* K2Cu2SeTe (space group #99): PET-OMAD-S (machine-learned potential) volume of the unit cell 145.1 Å³, number of formula units Z 1